DFT results

Compound  Symmetry  Functional  Result
Zn₄NbHf₅  P4/mmm  DFT-r2SCAN  distance to the convex hull 34 meV atom⁻¹; cohesive energy 4.59 eV atom⁻¹; density of states at the Fermi level 0.67 per eV per atom; bare Sommerfeld coefficient 15.9 mJ/(mol K²); crystal density 11.35 g/cm3; E_form (SOC) -0.176 eV atom⁻¹
ZnIr₂Mg₆  P4₂/mnm  DFT-r2SCAN  distance to the convex hull 80 meV atom⁻¹; cohesive energy 3.16 eV atom⁻¹; density of states at the Fermi level 0.28 per eV per atom; bare Sommerfeld coefficient 5.85 mJ/(mol K²); crystal density 6.53 g/cm3; E_form (SOC) -0.256 eV atom⁻¹
InBi₃S₆  P2₁/m  r²SCAN+rVV10, harmonic, at constant volume  constant-volume heat capacity at 298 K (r2SCAN, harmonic approximation) 234 J/(mol K)
Co₃CuS₈  R3̄  DFT-r2SCAN  distance to the convex hull 34 meV atom⁻¹; cohesive energy 3.86 eV atom⁻¹; density of states at the Fermi level 0.31 per eV per atom; bare Sommerfeld coefficient 8.8 mJ/(mol K²); crystal density 4.74 g/cm3
barium thorate (BaThO3)  R3c  r²SCAN+rVV10, harmonic  band-edge frequency ratio f_upper/f_lower of the first phononic bandgap calculated with r2SCAN (1 if no gap exists) 1.05; ZPVE (r²SCAN) 42.5 meV atom⁻¹; r2SCAN vibrational entropy at 298 K 156.0 J/(mol K)
SnZnBa₄  C2/c  DFT-r2SCAN  distance to the convex hull 80 meV atom⁻¹; cohesive energy 2.53 eV atom⁻¹; density of states at the Fermi level 0.43 per eV per atom; bare Sommerfeld coefficient 6.00 mJ/(mol K²); crystal density 4.34 g/cm3; E_form (SOC) -0.380 eV atom⁻¹
V₃Ta₅N₆  C2/m  PBEsol+DMFT  electronic specific-heat coefficient γ 22.06 mJ/(mol K²)
V₃O₅F  P2₁  r²SCAN+U  distance to the convex hull 11 meV atom⁻¹; density of states at the Fermi level 0.03 per eV per atom; bare Sommerfeld coefficient 0.63 mJ/(mol K²); crystal density 4.54 g/cm3